TaON (11$\bar{1}$) covered by Ta (100) / r²SCAN+rVV10 with HSE06 band edges (remark: this method failed a lab check: a barrier's change between two metals on one substrate) / Schottky barrier to the conduction band: 0.378 eV / Schottky barrier to the valence band: 2.70 eV